Simulation summary

At the r2SCAN and r2SCAN+rVV10 level, tetragonal AgIn$_4$AlSe$_8$ (space group P$\bar{4}$2m, tetragonal) (remark: signs depend on the cell's orientation) shows an ionic contribution to the electro-optic coefficient r$_{41}$ of 1.85 pm/V and an ionic contribution to the electro-optic coefficient r$_{63}$ of 0.78 pm/V.
At the r2SCAN level, tetragonal Ca$_4$BiPO (space group I4mm, tetragonal) (remark: signs depend on the cell's orientation) shows an ionic contribution to the electro-optic coefficient r$_{13}$ of 1.45 pm/V, an ionic contribution to the electro-optic coefficient r$_{33}$ of 0.08 pm/V and an ionic contribution to the electro-optic coefficient r$_{51}$ of -0.03 pm/V.
According to r2SCAN, Li8N2Se (space group I41md) (remark: signs depend on the cell's orientation) has an ionic contribution to the electro-optic coefficient r$_{13}$ of 0.65 pm/V, an ionic contribution to the electro-optic coefficient r$_{33}$ of 0.13 pm/V and an ionic contribution to the electro-optic coefficient r$_{51}$ of 0.23 pm/V.
At the r2SCAN level, ferroelectric NaNO$_2$ (remark: signs depend on the cell's orientation) shows an ionic contribution to the electro-optic coefficient r$_{23}$ of -0.05 pm/V, an ionic contribution to the electro-optic coefficient r$_{42}$ of 0.70 pm/V, an ionic contribution to the electro-optic coefficient r$_{33}$ of 0.13 pm/V, an ionic contribution to the electro-optic coefficient r$_{51}$ of -0.09 pm/V and an ionic contribution to the electro-optic coefficient r$_{13}$ of 0.09 pm/V.
According to r2SCAN, orthorhombic CaNbO$_2$N (space group Pmc2$_1$, orthorhombic) (remark: signs depend on the cell's orientation) has an ionic contribution to the electro-optic coefficient r$_{33}$ of 30.8 pm/V, an ionic contribution to the electro-optic coefficient r$_{51}$ of 12.7 pm/V, an ionic contribution to the electro-optic coefficient r$_{42}$ of 11.2 pm/V, an ionic contribution to the electro-optic coefficient r$_{23}$ of 9.76 pm/V and an ionic contribution to the electro-optic coefficient r$_{13}$ of 9.57 pm/V.
According to r2SCAN and r2SCAN+rVV10, orthorhombic Bi(HSeO$_3$)(SeO$_3$) (space group Cmc2$_1$, orthorhombic) (remark: signs depend on the cell's orientation) has an ionic contribution to the electro-optic coefficient r$_{33}$ of -3.79 pm/V, an ionic contribution to the electro-optic coefficient r$_{42}$ of -0.53 pm/V, an ionic contribution to the electro-optic coefficient r$_{23}$ of -0.28 pm/V, an ionic contribution to the electro-optic coefficient r$_{13}$ of -0.16 pm/V and an ionic contribution to the electro-optic coefficient r$_{51}$ of 0.22 pm/V.